{"formula": "NaHS", "sg": "R3m, #160", "xc": "rev-vdW-DF2", "conventional cell volume (hexagonal axes) [Å³]": 152.2, "number of formula units Z": 3}
{"formula": "Hg3Zn4Se7", "sg": "I-4m2", "xc": "PET-OMAD-S (machine-learned potential)", "unit-cell volume (28 atoms) [Å³]": 698.0}
{"formula": "V2O5", "sg": "P1", "xc": "r2SCAN+rVV10", "cell volume [Å³]": 812.7, "number of formula units Z": 10, "volume per atom [Å³]": 11.61}
{"formula": "magnesium tin oxide (MgSnO3)", "sg": "P21/m, #11", "xc": "r2SCAN meta-GGA", "cell volume V [Å³]": 130.6, "number of atoms in the cell": 10, "volume per atom [Å³]": 13.06}
{"formula": "lanthanum lutetium selenide (La6LuSe8)", "sg": "Fm-3m, #225", "xc": "GGA-PBEsol", "volume of the unit cell [Å³]": 1711, "number of atoms in the cell": 60}
{"formula": "titanium molybdenum carbide (TiMoC)", "sg": "P3m1, #156", "xc": "SevenNet-l3i5 (machine-learned potential)", "volume of the conventional unit cell [Å³]": 38.08, "number of formula units Z": 1, "volume per atom [Å³]": 12.69}
{"formula": "intermetallic VRuCoPt", "sg": "P-1, #2", "xc": "PET-OMat-S (machine-learned potential)", "volume of the conventional unit cell (Z = 1) [Å³]": 52.60}
{"formula": "hafnium oxide (HfO2)", "sg": "P-3m1, #164", "xc": "DFT-LDA", "cell volume V [Å³]": 39.75, "number of formula units Z": 1}
{"formula": "intermetallic YTi2Mn3", "sg": "P4/mmm, #123", "xc": "r2SCAN meta-GGA", "remark": "doubtful", "unit cell volume [Å³]": 107.0, "number of formula units Z": 1, "volume per atom [Å³]": 17.84}
{"formula": "HfNbInC", "sg": "P-3m1", "xc": "r2SCAN meta-GGA", "cell volume [Å³]": 133.4, "number of atoms in the cell": 8, "volume per atom [Å³]": 16.68}
{"formula": "Lu2Sc2S4BrCl3", "sg": "Fmm2", "xc": "HSE06+D3", "volume of the unit cell [Å³]": 1241, "number of formula units Z": 4}
{"formula": "ordered ZnS0.75Te0.25", "sg": "Cm, #8", "xc": "GGA-PBEsol", "volume of the unit cell (16 atoms) [Å³]": 339.7}
{"formula": "Mg5Au", "sg": "R32", "xc": "r2SCAN meta-GGA", "unit cell volume (hexagonal axes) [Å³]": 357.2, "number of formula units Z": 3}
{"formula": "ordered GeSe0.25S0.75", "sg": "Pm-3m, #221", "xc": "GGA-PBEsol", "remark": "doubtful", "unit cell volume [Å³]": 157.3, "number of atoms in the cell": 8, "volume per atom [Å³]": 19.66}
{"formula": "intermetallic MoPd3", "sg": "I4/mmm, #139", "xc": "r2SCAN meta-GGA", "unit cell volume (Z = 2) [Å³]": 118.5}
{"formula": "RbN3", "sg": "R-3m", "xc": "SevenNet-l3i5+D3(BJ) (machine-learned potential)", "unit cell volume (hexagonal axes) [Å³]": 276.1, "number of atoms in the cell": 12}
{"formula": "MgTiN2", "sg": "R-3m", "xc": "GGA-PBEsol", "cell volume V (hexagonal axes) [Å³]": 116.0, "number of formula units Z": 3}
{"formula": "LiSr2(SO4)2(OH)", "sg": "P31, #144", "xc": "r2SCAN meta-GGA", "cell volume V [Å³]": 575.5, "number of formula units Z": 3}
{"formula": "L12 TiPd3", "xc": "r2SCAN meta-GGA", "unit-cell volume [Å³]": 59.21, "number of atoms in the cell": 4}
{"formula": "Sc5In3N8", "sg": "Immm", "xc": "GGA-PBEsol", "conventional cell volume (32 atoms) [Å³]": 374.5, "volume per atom [Å³]": 11.70}
{"formula": "InNb16V15O80", "sg": "Cm", "xc": "r2SCAN meta-GGA", "unit-cell volume [Å³]": 3723, "number of formula units Z": 2, "volume per atom [Å³]": 16.62}
{"formula": "PaB2O5", "sg": "I41/amd", "xc": "r2SCAN meta-GGA", "unit cell volume (32 atoms) [Å³]": 411.2}
{"formula": "VAg20Au15", "sg": "Pmm2", "xc": "r2SCAN meta-GGA", "cell volume V (Z = 1) [Å³]": 624.2, "volume per atom [Å³]": 17.34}
{"formula": "tin niobium germanide (SnNbGe2)", "sg": "Pmc21, #26", "xc": "HSE06 hybrid DFT", "cell volume V (8 atoms) [Å³]": 154.9}
{"formula": "Mg22SnTe24", "sg": "Amm2", "xc": "r2SCAN meta-GGA", "cell volume V (Z = 2) [Å³]": 3211, "volume per atom [Å³]": 34.16}
{"formula": "intermetallic PtNi4Cu4", "sg": "I4/mmm, #139", "xc": "GGA-PBEsol", "cell volume V (Z = 2) [Å³]": 203.4}
{"formula": "intermetallic Sc2Ga3", "sg": "Immm, #71", "xc": "r2SCAN meta-GGA", "cell volume V [Å³]": 187.1, "number of formula units Z": 2}
{"formula": "barium copper phosphide (BaCu2P4)", "sg": "Fddd, #70", "xc": "r2SCAN+rVV10", "unit cell volume (Z = 8) [Å³]": 1038, "volume per atom [Å³]": 18.54}
{"formula": "iron tin boride (Fe5Sn2B)", "sg": "I4/mcm, #140", "xc": "r2SCAN meta-GGA", "cell volume [Å³]": 439.7, "number of formula units Z": 4}
{"formula": "cadmium zinc mercury selenide (CdZn2HgSe4)", "sg": "I-4, #82", "xc": "GGA-PBEsol", "volume of the conventional unit cell [Å³]": 404.4, "number of formula units Z": 2}
{"formula": "calcium magnesium nitride (Ca2MgN2)", "sg": "C2/m, #12", "xc": "HSE06 hybrid DFT", "unit cell volume (20 atoms) [Å³]": 349.8}
{"formula": "Mo8Co5Ir3", "sg": "Fmm2", "xc": "SevenNet-0 (machine-learned potential)", "volume of the conventional unit cell [Å³]": 881.9, "number of atoms in the cell": 64}